SnPbLi<sub>2</sub> (space group F-43m, cubic) was studied in LDA, where its unit cell volume equals 364.3 Å³ and its number of atoms in the cell equals 16.
BaNaBO<sub>3</sub> (space group C2/m, monoclinic) was studied in PBE0, where its unit cell volume (24 atoms) equals 325.2 Å³ and its volume per atom equals 13.55 Å³.
Within r²SCAN+rVV10, NaZn(SO4)F (space group C2/c) is found to have a unit cell volume of 362.2 Å³, a number of atoms in the cell of 32 and a volume per atom of 11.32 Å³.
Tc<sub>7</sub>Zr<sub>4</sub>Ge<sub>6</sub> (space group Im-3m, cubic) was studied in r²SCAN, where its unit cell volume (Z = 2) equals 552.8 Å³.
Within r²SCAN, ordered Sr<sub>0.5</sub>Ca<sub>0.5</sub>Si<sub>2</sub> (space group I-4m2, tetragonal) is found to have a unit cell volume of 259.4 Å³ and a number of atoms in the cell of 12.
Within PBEsol, ordered ZnS<sub>0.5</sub>Se<sub>0.5</sub> (space group R3m, rhombohedral) is found to have a unit cell volume (hexagonal axes, 12 atoms) of 249.5 Å³ and a volume per atom of 20.80 Å³.
Within r²SCAN+U, SrLaMnRuO6 (space group Pc) is found to have a unit cell volume (20 atoms) of 252.4 Å³.
Within r²SCAN, CdNi<sub>6</sub>Mn (space group P4/mmm, tetragonal) is found to have a unit cell volume of 95.29 Å³, a number of atoms in the cell of 8 and a volume per atom of 11.91 Å³.
Within PBE+D3(BJ), AlB<sub>5</sub>N<sub>3</sub>P<sub>3</sub> (space group Amm2, orthorhombic) is found to have a unit cell volume of 283.0 Å³ and a number of atoms in the cell of 24.
Within r²SCAN, PtRh<sub>3</sub>Zr<sub>4</sub> (space group Pm, monoclinic) is found to have a unit cell volume of 146.7 Å³, a number of atoms in the cell of 8 and a volume per atom of 18.34 Å³.
Tl-2212 (Tl<sub>2</sub>Cu<sub>2</sub>CaBa<sub>2</sub>O<sub>8</sub>) was studied in PET-MAD-S 1.6 (machine-learned potential), where its unit cell volume (30 atoms) equals 442.4 Å³.
Within PBEsol, NbWCSi (space group Pmm2, orthorhombic) is found to have a unit cell volume of 53.52 Å³, a number of formula units Z of 1 and a volume per atom of 13.38 Å³.